compound; symmetry; theory; mean atomic volume [Å³ per atom]
Ca3Pb13Pd4; Pm-3n; r2SCAN; 27